Ag1 Cu1 Sn1 Ti1 (F4̄3m, cubic) / vdW-DF2 / lowest zone-center optical phonon frequency (negative if imaginary) 94.05 cm^-1
Ba1 P6 Rh12 (R3̄m, rhombohedral) / r²SCAN / Drude plasma energy ħΩ_p 2.42 eV / Fermi velocity vF (rms) 2.53 ×10⁵ m/s / ρ0λ product 22.4 ×10⁻¹⁶ Ω m² / smallest principal plasma frequency 2.37 eV / maximum Drude plasma frequency 2.50 eV / ρ0λ along the best axis 21.4 ×10⁻¹⁶ Ω m²
yttrium oxide fluoride (YOF) (Pnma, orthorhombic), F interstitial / HSE06 (remark: further charges may be stable) / transition level ε(−/0) measured from the VBM 0.68 eV / transition level ε(−/0) measured down from the CBM 5.97 eV
CaCu4Al6 (P-6m2) / r²SCAN / Drude plasma energy ħΩ_p 4.72 eV / Fermi velocity vF (rms) 7.07 ×10⁵ m/s / ρ0λ product 18.3 ×10⁻¹⁶ Ω m² / smallest principal plasma frequency 4.06 eV / maximum Drude plasma frequency 5.81 eV / ρ0λ along the best axis 12.4 ×10⁻¹⁶ Ω m²
Ac1 La1 Sn6 (P4/mmm, tetragonal) / r²SCAN / atomic volume 28.6 A^3/atom
B2 Rh3 Yb1 (P6/mmm, hexagonal) / r²SCAN / Rh–B nearest-neighbor distance 2.17 Å / first-neighbor distance r(Yb–Yb) 2.94 Å
CuCdGaS3 (Cm), Cu on Cd's site, in the growth that favours it most / r2SCAN with HSE06 band edges / formation energy with the Fermi level at midgap -0.06 eV
Ga2 Mn1 O8 Sb1 (Cmmm, orthorhombic) / r2SCAN+U / DOS at EF with SOC 0.19 per eV per atom
pyrite-type SiAs2 (Pa-3), holes / HSE06+SOC / thermoelectric power at 600 K and a carrier density of 1e+18 cm⁻³ 11 uV/K / thermoelectric power at 600 K and a carrier density of 1e+19 cm⁻³ 11 uV/K / thermoelectric power at 600 K and a carrier density of 1e+20 cm⁻³ 11 uV/K / thermoelectric power at 600 K and a carrier density of 1e+21 cm⁻³ 8 uV/K
titanium monosilicide (TiSi) (Cmcm, orthorhombic) / HSE06 / theoretical band-gap energy 0.00 eV; vs observed: TiSi (Pnma): band gap = 0 eV (metallic, no gap)
Ba1 Cu2 O10 Sr1 Y4 (Pmc2₁, orthorhombic) / r2SCAN shifted to the HSE06 gap / static refractive index n(0) 1.97 / ion-clamped dielectric constant 3.89 / optical constant n at 589 nm 2.02 / optical birefringence (λ → ∞) 0.077 / optical birefringence at 589 nm 0.098 / Abbe coefficient 29
NH4VO2(HPO4) (Pca21) / r2SCAN+rVV10 / electron mass parallel to the a-axis 1.9 m₀
C₂₂H₁₆N₂O₁₄ (P1̄, triclinic) / r2SCAN+rVV10 / bulk elastic modulus 20 GPa
Cu14AgGa (Amm2) / r²SCAN / ρλ along the worst axis 9.61 ×10⁻¹⁶ Ω m²
CuZn2Cl6 (C2/c) / r2SCAN+U+rVV10 / magnitude of the Zn quadrupole coupling constant 5.50 MHz / maximum zinc nuclear quadrupole resonance (NQR) frequency 1.60 MHz
KAu5 (P6/mmm) / r²SCAN / electrical resistivity due to phonon scattering at 300 K in the direction of highest conductivity, calculated with r²SCAN 6.89 micro-ohm cm / maximum-to-minimum directional resistivity ratio from the r²SCAN functional 2.38 / ρph(77 K) from Ziman's formula with r2SCAN 2.58 micro-ohm cm / temperature coefficient of the phonon-limited resistivity at 300 K in r2SCAN 0.339 % per K / Drude relaxation time at 300 K (r2SCAN) 14.0 fs / plasma energy ħω_p (r2SCAN) 5.58 eV